DFT results

tetragonal Sr2Ca2P2O in I4/mmm was studied in r2SCAN, where its conventional cell volume equals 328.7 Å³ and its number of formula units Z equals 2.
Within PBEsol, rhombohedral BaRhPd2Ga4 in R-3m is found to have a conventional cell volume (hexagonal axes, Z = 3) of 452.0 Å³.
zinc-blende Si0.5Ge0.5 was studied in r2SCAN, where its conventional cell volume (8 atoms) equals 171.7 Å³.
Ti3Se3S2Te in P1 was studied in r²SCAN+rVV10, where its conventional cell volume (Z = 1) equals 200.7 Å³.
orthorhombic Sb2Se3 in Pnma was studied in CHGNet 0.3.0+D3(BJ) (machine-learned potential), where its conventional cell volume (20 atoms) equals 490.9 Å³.
W3Mn in Pm-3n was studied in revPBE (remark: doubtful), where its conventional cell volume (8 atoms) equals 121.6 Å³.
Cu2SnSeS2 in Cc was studied in r2SCAN, where its conventional cell volume equals 504.7 Å³ and its number of formula units Z equals 4.
Within r2SCAN, hexagonal Sr3CrN3 in P63/m is found to have a conventional cell volume of 273.7 Å³ and a number of formula units Z of 2.
Within vdW-DF-cx, rhombohedral GeSb2Te4 in R3m is found to have a conventional cell volume (hexagonal axes, 21 atoms) of 636.5 Å³.
Within PBE+D3(BJ), monoclinic Bi3SbTe6 in Cm is found to have a conventional cell volume of 662.1 Å³ and a number of atoms in the cell of 20.
Within r2SCAN, tetragonal ScCuTi2O6 in I-42m is found to have a conventional cell volume (20 atoms) of 210.2 Å³.
hexagonal CaWP2 in P63/mmc was studied in r²SCAN+rVV10, where its conventional cell volume equals 143.8 Å³, its number of atoms in the cell equals 8 and its volume per atom equals 17.97 Å³.
hcp Zn in P63/mmc was studied in r²SCAN+rVV10, where its conventional cell volume equals 28.16 Å³ and its number of atoms in the cell equals 2.
Within r2SCAN, orthorhombic La2Pt3Si in Pmm2 is found to have a conventional cell volume of 134.4 Å³ and a number of formula units Z of 1.
rhombohedral PtCuAl4 in R-3m was studied in revTPSS, where its conventional cell volume (hexagonal axes, 18 atoms) equals 294.9 Å³.
TaNb2VO10 in Cm was studied in PBEsol, where its conventional cell volume equals 368.1 Å³ and its number of atoms in the cell equals 28.
orthorhombic Ti4SnGeO12 in C222 was studied in SevenNet-l3i5 (machine-learned potential), where its conventional cell volume equals 731.4 Å³, its number of atoms in the cell equals 36 and its volume per atom equals 20.32 Å³.
orthorhombic Ga3AlNBi3 in Pmm2 was studied in vdW-DF3-opt1, where its conventional cell volume (8 atoms) equals 201.1 Å³.
Within r2SCAN, rhombohedral Mg3Al2B8O in R-3m is found to have a conventional cell volume (hexagonal axes) of 376.3 Å³, a number of formula units Z of 3 and a volume per atom of 8.960 Å³.
rhombohedral MgGeN2 in R3m was studied in PBEsol, where its conventional cell volume (hexagonal axes) equals 143.8 Å³ and its number of atoms in the cell equals 12.
CdSiN2 in I-4m2 was studied in TM, where its conventional cell volume (8 atoms) equals 152.0 Å³.
tetragonal KMgSb in P4/nmm was studied in PBE, where its conventional cell volume (Z = 2) equals 195.5 Å³.
hexagonal MgFe3Ru3P4 in P-6m2 was studied in r2SCAN, where its conventional cell volume equals 141.5 Å³ and its number of atoms in the cell equals 11.
Within r2SCAN, La2RhGa12 in P4/nbm is found to have a conventional cell volume of 583.5 Å³ and a number of atoms in the cell of 30.
tetragonal K2CdGeS4 in I-42m was studied in r2SCAN, where its conventional cell volume equals 394.6 Å³, its number of atoms in the cell equals 16 and its volume per atom equals 24.66 Å³.
orthorhombic Sc2Cd3In3 in Pmmm was studied in r2SCAN, where its conventional cell volume (Z = 1) equals 174.2 Å³.
rhombohedral Sc2InB2N5 in R-3m was studied in LAK, where its conventional cell volume (hexagonal axes, 30 atoms) equals 286.9 Å³.
Within MACE-MPA-0 (machine-learned potential), tetragonal Ti2CrZn in P4/mmm is found to have a conventional cell volume of 58.83 Å³ and a number of atoms in the cell of 4.
monoclinic ordered Cd0.75Hg0.25Te in Cm was studied in PET-OMAD-S (machine-learned potential), where its conventional cell volume (16 atoms) equals 549.5 Å³.
LiFe5O4F8 in Cmmm was studied in r²SCAN+U, where its conventional cell volume equals 389.5 Å³ and its number of formula units Z equals 2.
Within PBEsol, rhombohedral CsLaO2 in R-3m is found to have a conventional cell volume (hexagonal axes, Z = 3) of 246.9 Å³.
Within HSE06, Cs2Rb2HgSb2 in R-3m is found to have a conventional cell volume (hexagonal axes, 21 atoms) of 1125 Å³.